Computed values

Formula; Symmetry; Method; Remark; Result
Sr₂CrMoO₆; C2/m; r2SCAN+U; -; density 5.77 g/cm³
amorphous 22.7Al₂O₃–44.2SnO₂–33.1ZnO (mol%); -; r2SCAN+rVV10; a learned potential made the glass; "density 5.252 g/cm³; Young's modulus 131.966 GPa; mean coordination of the cations 4.983; mean bond length 1.962 Å; formation energy -2.252 eV/atom"
TiGe2O6; P-31m; r2SCAN meta-GGA; -; "density 5.571 g/cm³; mean distance to the nearest neighbour 1.898 Å; lattice constant a 4.803 Å; lattice constant c 4.313 Å; mean distance from the Ge site to its 6 nearest neighbours 1.887 Å"
amorphous Ge₃₇Se₄₉Te₁₄; -; r2SCAN+rVV10; a learned potential made the glass; "density 4.585 g/cm³; Young's modulus 20.392 GPa; mean coordination 2.720; mean bond length 2.446 Å; formation energy -0.137 eV/atom"